Simulation summary

## bilayer with HfSSe on top of Mo0.5W0.5Se2
r²SCAN+rVV10 results
binding energy: 15.66 meV/Å²
spacing: 3.526 Å
interface dipole: 0.057 eV

## Mo0.75W0.25S2 on WTeSe
r²SCAN+rVV10 results
binding energy: 17.70 meV/Å²
spacing: 3.469 Å
interface dipole: 0.024 eV

## bilayer with MoO3 on top of HfSe3
r²SCAN+rVV10 results
remark: unreliable, as it has next to no gap
binding energy: 12.53 meV/Å²
interface dipole: 1.375 eV

## bilayer with PtSeS on top of PdS2
r²SCAN+rVV10 results
binding energy: 16.1 meV/Å²
spacing: 3.16 Å
interface dipole: 0.193 eV

## ZrSe3 on SnS2
r²SCAN+rVV10 results
binding energy: 14.1 meV/Å²
spacing: 3.47 Å
interface dipole: -0.0654 eV

## bilayer with SnS2 on top of SnS
r²SCAN+rVV10 results
remark: unreliable, as it has next to no gap
binding energy: 16.0 meV/Å²
spacing: 3.30 Å
interface dipole: 0.239 eV

## bilayer with GeI2 on top of PtSe2
r²SCAN+rVV10 results
binding energy: 11.98 meV/Å²
spacing: 3.621 Å
interface dipole: -0.11 eV

## bilayer with WSeS on top of PtTeS
r²SCAN+rVV10 results
binding energy: 16.4 meV/Å²
spacing: 3.28 Å
interface dipole: -0.141 eV

## PtSTe on PdS2
r²SCAN+rVV10 results
binding energy: 15.91 meV/Å²
spacing: 3.455 Å
interface dipole: -0.051 eV

## bilayer with PdS2 on top of PtS2
r²SCAN+rVV10 results
binding energy: 15.8 meV/Å²
spacing: 3.18 Å
interface dipole: -0.128 eV

## Bi2Te2S on MoSe2
r²SCAN+rVV10 results
binding energy: 15.40 meV/Å²
spacing: 3.621 Å

## bilayer with WS2 on top of HgI2
r²SCAN+rVV10 results
binding energy: 11.44 meV/Å²
spacing: 3.54 Å
interface dipole: 0.001 eV

## bilayer with Bi2Te2Se on top of GaS
r²SCAN+rVV10 results
binding energy: 12.96 meV/Å²
spacing: 3.548 Å

## bilayer with Ca(OH)2 on top of In2Se3-tet
r²SCAN+rVV10 results
binding energy: 10.9 meV/Å²
spacing: 2.44 Å
interface dipole: -0.109 eV

## bilayer with Mo0.25W0.75Se2 on top of PtSTe
r²SCAN+rVV10 results
binding energy: 15.96 meV/Å²
spacing: 3.694 Å
interface dipole: 0.064 eV

## bilayer with ZrSe2 on top of BiITe
r²SCAN+rVV10 results
binding energy: 12.71 meV/Å²
spacing: 3.531 Å
interface dipole: 0.124 eV

## bilayer with MoTe2 on top of PbI2
r²SCAN+rVV10 results
binding energy: 11.6 meV/Å²
spacing: 3.86 Å
interface dipole: 0.0371 eV

## bilayer with HfSSe on top of arsenene
r²SCAN+rVV10 results
binding energy: 13.04 meV/Å²
spacing: 3.542 Å
interface dipole: 0.081 eV

## bilayer with PbI2 on top of ZrNBr
r²SCAN+rVV10 results
binding energy: 10.14 meV/Å²
spacing: 3.623 Å

## bilayer with ZrSe2 on top of Mo0.5W0.5Te2
r²SCAN+rVV10 results
remark: unreliable, as it has next to no gap
binding energy: 15.8 meV/Å²
spacing: 3.62 Å
interface dipole: 0.213 eV